Computed values

DyVO4 (space group I41/a) was studied in r2SCAN meta-GGA, where its conduction-band Fröhlich electron–phonon coupling constant equals 4.07, its polaronic binding energy of a conduction electron equals 272 meV, its electron polaron mass equals 9.1 mₑ, its hole Fröhlich coupling constant equals 4.01, its binding energy of the hole polaron equals 268 meV and its hole-polaron mass m_pol equals 9.7 mₑ.
Within r2SCAN meta-GGA, triclinic CaZnSi3O8 (space group P-1, No. 2) is found to have a conduction-band Fröhlich electron–phonon coupling constant of 2.27, a polaronic binding energy of a conduction electron of 162 meV, an electron polaron mass of 0.77 mₑ, a hole Fröhlich coupling constant of 9.27 and an averaged LO-phonon energy ELO of 70 meV.
orthorhombic ruthenium sesquisilicide was studied in r2SCAN meta-GGA, where its conduction-band Fröhlich electron–phonon coupling constant equals 0.894, its polaronic binding energy of a conduction electron equals 33 meV, its electron polaron mass equals 1.4 mₑ, its hole Fröhlich coupling constant equals 0.409, its binding energy of the hole polaron equals 15 meV and its hole-polaron mass m_pol equals 0.31 mₑ.
Within r2SCAN meta-GGA, Cu2MgSiSe4 (space group I-42m) is found to have a conduction-band Fröhlich electron–phonon coupling constant of 0.247, a polaronic binding energy of a conduction electron of 9.1 meV, an electron polaron mass of 0.17 mₑ, a hole Fröhlich coupling constant of 0.527, a binding energy of the hole polaron of 19 meV and a hole-polaron mass m_pol of 0.87 mₑ.
6H hexagonal perovskite Ba3SrTa2O9 was studied in r2SCAN meta-GGA, where its conduction-band Fröhlich electron–phonon coupling constant equals 4.88, its polaronic binding energy of a conduction electron equals 254 meV, its electron polaron mass equals 6.2 mₑ and its averaged LO-phonon energy ELO equals 48 meV.
Within r2SCAN meta-GGA, hexagonal SrBe3O4 (space group P-62c, No. 190) is found to have a conduction-band Fröhlich electron–phonon coupling constant of 2.24, a polaronic binding energy of a conduction electron of 165 meV, an electron polaron mass of 0.79 mₑ, a hole Fröhlich coupling constant of 4.41, a binding energy of the hole polaron of 336 meV and a hole-polaron mass m_pol of 6.5 mₑ.
Sr2NCl (space group R-3m) was studied in r2SCAN meta-GGA, where its conduction-band Fröhlich electron–phonon coupling constant equals 2.14, its polaronic binding energy of a conduction electron equals 98 meV, its electron polaron mass equals 0.86 mₑ, its hole Fröhlich coupling constant equals 7.13 and its averaged LO-phonon energy ELO equals 45 meV.
tetragonal C2H3InO5 (space group I-42d, No. 122) was studied in r2SCAN+rVV10 and r2SCAN, where its conduction-band Fröhlich electron–phonon coupling constant equals 6.66, its hole Fröhlich coupling constant equals 6.12 and its averaged LO-phonon energy ELO equals 44 meV.
orthorhombic ErSCl (space group Pmmn, No. 59) was studied in r2SCAN+rVV10 and r2SCAN, where its conduction-band Fröhlich electron–phonon coupling constant equals 2.32, its polaronic binding energy of a conduction electron equals 79 meV, its electron polaron mass equals 1.1 mₑ and its averaged LO-phonon energy ELO equals 33 meV.
Within r2SCAN meta-GGA, trigonal CdZnSeS (space group P3m1, No. 156) is found to have a conduction-band Fröhlich electron–phonon coupling constant of 0.475, a polaronic binding energy of a conduction electron of 16 meV, an electron polaron mass of 0.15 mₑ, a hole Fröhlich coupling constant of 1.11, a binding energy of the hole polaron of 37 meV and a hole-polaron mass m_pol of 1.2 mₑ.
triclinic AgScCr2O8·2H2O (space group P-1, No. 2) was studied in r2SCAN meta-GGA, where its conduction-band Fröhlich electron–phonon coupling constant equals 5.46, its hole Fröhlich coupling constant equals 5.78 and its averaged LO-phonon energy ELO equals 57 meV.
tetragonal Ba3Ga2O6 (space group I4/mmm, No. 139) was studied in r2SCAN meta-GGA, where its conduction-band Fröhlich electron–phonon coupling constant equals 1.86, its polaronic binding energy of a conduction electron equals 108 meV, its electron polaron mass equals 0.58 mₑ and its averaged LO-phonon energy ELO equals 57 meV.
Within r2SCAN+rVV10 and r2SCAN, hexagonal tungsten disulfide (space group P-6m2, No. 187) is found to have a conduction-band Fröhlich electron–phonon coupling constant of 0.002, a polaronic binding energy of a conduction electron of 0.11 meV, an electron polaron mass of 0.58 mₑ, a hole Fröhlich coupling constant of 0.003, a binding energy of the hole polaron of 0.12 meV and a hole-polaron mass m_pol of 0.73 mₑ.
orthorhombic Mg2CdSeS2 (space group Cmc21, No. 36) was studied in r2SCAN+rVV10 and r2SCAN, where its conduction-band Fröhlich electron–phonon coupling constant equals 0.805, its polaronic binding energy of a conduction electron equals 32 meV, its electron polaron mass equals 0.28 mₑ, its hole Fröhlich coupling constant equals 2.10, its binding energy of the hole polaron equals 86 meV and its hole-polaron mass m_pol equals 2.9 mₑ.
Within r2SCAN+U, rhombohedral Bi2CoAlO6 (space group R3, No. 146) is found to have a conduction-band Fröhlich electron–phonon coupling constant of 2.15, a polaronic binding energy of a conduction electron of 120 meV, an electron polaron mass of 1.5 mₑ, a hole Fröhlich coupling constant of 2.87, a binding energy of the hole polaron of 162 meV and a hole-polaron mass m_pol of 3.3 mₑ.
Lu2Si2O7 (space group C2/m) was studied in r2SCAN meta-GGA, where its conduction-band Fröhlich electron–phonon coupling constant equals 2.06, its polaronic binding energy of a conduction electron equals 150 meV, its electron polaron mass equals 0.72 mₑ, its hole Fröhlich coupling constant equals 5.84 and its averaged LO-phonon energy ELO equals 71 meV.
Within r2SCAN+rVV10 and r2SCAN, rhombohedral RbSmTe2 (space group R-3m, No. 166) is found to have a conduction-band Fröhlich electron–phonon coupling constant of 1.69, a polaronic binding energy of a conduction electron of 32 meV, an electron polaron mass of 0.68 mₑ, a hole Fröhlich coupling constant of 1.64, a binding energy of the hole polaron of 31 meV and a hole-polaron mass m_pol of 0.66 mₑ.
hexagonal SrAs (space group P-62m, No. 189) was studied in r2SCAN+rVV10 and r2SCAN, where its conduction-band Fröhlich electron–phonon coupling constant equals 0.723, its polaronic binding energy of a conduction electron equals 17 meV, its electron polaron mass equals 0.26 mₑ, its hole Fröhlich coupling constant equals 0.956, its binding energy of the hole polaron equals 22 meV and its hole-polaron mass m_pol equals 0.70 mₑ.
Within r2SCAN meta-GGA, CdRh2O4 (space group Fd-3m) is found to have a conduction-band Fröhlich electron–phonon coupling constant of 0.564, a polaronic binding energy of a conduction electron of 30 meV, an electron polaron mass of 0.65 mₑ, a hole Fröhlich coupling constant of 1.23, a binding energy of the hole polaron of 66 meV and a hole-polaron mass m_pol of 3.5 mₑ.
Within r2SCAN meta-GGA, cubic SrZr3O4F6 (space group Fm-3m, No. 225) is found to have a conduction-band Fröhlich electron–phonon coupling constant of 17.0, a hole Fröhlich coupling constant of 23.8 and an averaged LO-phonon energy ELO of 62 meV.
Within r2SCAN+rVV10 and r2SCAN, monoclinic tin(II) phosphite (space group Cc, No. 9) is found to have a conduction-band Fröhlich electron–phonon coupling constant of 5.25, a polaronic binding energy of a conduction electron of 251 meV, a hole Fröhlich coupling constant of 4.39, a binding energy of the hole polaron of 212 meV and an averaged LO-phonon energy ELO of 44 meV.
hexagonal Ge3Sb2O9 (space group P63/m, No. 176) was studied in r2SCAN+rVV10 and r2SCAN, where its conduction-band Fröhlich electron–phonon coupling constant equals 2.76, its polaronic binding energy of a conduction electron equals 178 meV, its electron polaron mass equals 2.1 mₑ, its hole Fröhlich coupling constant equals 3.12, its binding energy of the hole polaron equals 203 meV and its hole-polaron mass m_pol equals 3.1 mₑ.
tetragonal Cu2MgGeTe4 (space group I-42m, No. 121) was studied in r2SCAN+rVV10 and r2SCAN, where its conduction-band Fröhlich electron–phonon coupling constant equals 0.105, its polaronic binding energy of a conduction electron equals 3.0 meV, its electron polaron mass equals 0.30 mₑ, its hole Fröhlich coupling constant equals 0.134, its binding energy of the hole polaron equals 3.8 meV and its averaged LO-phonon energy ELO equals 29 meV.
Sr2(CN2)F2 (space group P-3m1) was studied in r2SCAN meta-GGA, where its conduction-band Fröhlich electron–phonon coupling constant equals 3.29, its polaronic binding energy of a conduction electron equals 164 meV, its electron polaron mass equals 1.3 mₑ, its hole Fröhlich coupling constant equals 14.5 and its averaged LO-phonon energy ELO equals 47 meV.
cubic indium disilicate (space group Fd-3m, No. 227) was studied in r2SCAN meta-GGA, where its conduction-band Fröhlich electron–phonon coupling constant equals 1.61, its polaronic binding energy of a conduction electron equals 119 meV, its electron polaron mass equals 0.42 mₑ, its hole Fröhlich coupling constant equals 5.07, its binding energy of the hole polaron equals 398 meV and its averaged LO-phonon energy ELO equals 73 meV.
Within r2SCAN meta-GGA, tetragonal calcium chromate (space group I41/amd, No. 141) is found to have a conduction-band Fröhlich electron–phonon coupling constant of 3.24, a polaronic binding energy of a conduction electron of 189 meV, an electron polaron mass of 2.8 mₑ, a hole Fröhlich coupling constant of 6.32 and an averaged LO-phonon energy ELO of 56 meV.
Within r2SCAN+rVV10 and r2SCAN, cubic cadmium telluride is found to have a conduction-band Fröhlich electron–phonon coupling constant of 0.293, a polaronic binding energy of a conduction electron of 6.1 meV, an electron polaron mass of 0.095 mₑ, a hole Fröhlich coupling constant of 0.716, a binding energy of the hole polaron of 15 meV and a hole-polaron mass m_pol of 0.69 mₑ.
Within r2SCAN meta-GGA, La3AuSiS7 (space group P63) is found to have a conduction-band Fröhlich electron–phonon coupling constant of 1.78, a polaronic binding energy of a conduction electron of 57 meV, an electron polaron mass of 1.4 mₑ and an averaged LO-phonon energy ELO of 31 meV.
orthorhombic Li2(OH)I (space group Pnma, No. 62) was studied in r2SCAN meta-GGA, where its conduction-band Fröhlich electron–phonon coupling constant equals 2.15, its polaronic binding energy of a conduction electron equals 87 meV, its electron polaron mass equals 0.63 mₑ and its averaged LO-phonon energy ELO equals 39 meV.
Ba3Rh(CN)3 (space group P63/m) was studied in r2SCAN meta-GGA, where its conduction-band Fröhlich electron–phonon coupling constant equals 1.75, its polaronic binding energy of a conduction electron equals 56 meV, its electron polaron mass equals 1.0 mₑ, its hole Fröhlich coupling constant equals 2.61, its binding energy of the hole polaron equals 86 meV and its hole-polaron mass m_pol equals 3.0 mₑ.
tetragonal LaAuO (space group P4/nmm, No. 129) was studied in r2SCAN meta-GGA, where its conduction-band Fröhlich electron–phonon coupling constant equals 0.702, its polaronic binding energy of a conduction electron equals 23 meV, its hole Fröhlich coupling constant equals 0.874, its binding energy of the hole polaron equals 26 meV and its hole-polaron mass m_pol equals 0.80 mₑ.
monoclinic Ba2ZnSbN (space group P21/m, No. 11) was studied in r2SCAN+rVV10 and r2SCAN, where its conduction-band Fröhlich electron–phonon coupling constant equals 1.56, its polaronic binding energy of a conduction electron equals 44 meV, its electron polaron mass equals 1.2 mₑ, its hole Fröhlich coupling constant equals 1.06, its binding energy of the hole polaron equals 30 meV and its hole-polaron mass m_pol equals 0.37 mₑ.